At the DFT (r2SCAN) level, the barium silver tin sulfide BaAg2SnS4 (I222, orthorhombic) shows a volume of the conventional unit cell (16 atoms) of 406.7 Å³ and a volume per atom of 25.42 Å³.
According to DFT-PBEsol, Pt2PbSn intermetallic (P-6m2, hexagonal) has a volume of the conventional unit cell (Z = 1) of 83.68 Å³.
At the DFT (r2SCAN) level, the yttrium zinc telluride Y5ZnTe4 (I4/m, tetragonal) shows a volume of the conventional unit cell (Z = 2) of 576.2 Å³.
According to SevenNet-l3i5 (machine-learned potential), the silver gold telluride AgAuTe2 (P3m1, trigonal) has a volume of the conventional unit cell (Z = 1) of 121.8 Å³.
At the rev-vdW-DF2 level, CdClI (P21/m, monoclinic) shows a volume of the conventional unit cell of 189.9 Å³, a number of formula units Z of 2 and a volume per atom of 31.65 Å³.
According to hybrid DFT (HSE06), the lanthanum silver silicide LaAg2Si2 (Fmmm, orthorhombic) has a volume of the conventional unit cell (Z = 4) of 395.2 Å³.
At the DFT-PBE level, TaSiAs (P4/nmm) shows a volume of the conventional unit cell (6 atoms) of 97.87 Å³.
According to DFT (r2SCAN), the francium lithium magnesium iodide FrLiMgI4 (P4/nbm, tetragonal) has a volume of the conventional unit cell (14 atoms) of 653.7 Å³ and a volume per atom of 46.69 Å³.
According to SOGGA11, Ga2NP (P3m1, trigonal) has a volume of the conventional unit cell of 124.5 Å³, a number of atoms in the cell of 8 and a volume per atom of 15.56 Å³.
At the DFT (r2SCAN) level, Y4ScIn intermetallic (P21/m, monoclinic) shows a volume of the conventional unit cell of 357.7 Å³, a number of atoms in the cell of 12 and a volume per atom of 29.81 Å³.
At the DFT (r2SCAN) level, K3Sc3HfS8 (R-3m) shows a volume of the conventional unit cell (hexagonal axes) of 1091 Å³ and a number of atoms in the cell of 45.
At the DFT (r2SCAN) level, Sr2(CO3)(SO3) (Pm, monoclinic) shows a volume of the conventional unit cell of 136.8 Å³ and a number of atoms in the cell of 10.